Formula & Space group & Theory & net magnetic moment μ [μ_B/atom] \\
\hline
rhombohedral CsMgB$_{3}$F$_{12}$ & R$\bar{3}$ & r²SCAN & 0.0 \\
orthorhombic CoCaSi$_{2}$ & Cmcm & r²SCAN & 0.0 \\
trigonal AlLaN$_{2}$ & P3$_{1}$21 & HSE & 0.0 \\
cubic AuNi$_{4}$S$_{8}$ & F$\bar{4}$3m & r²SCAN & 0.0 \\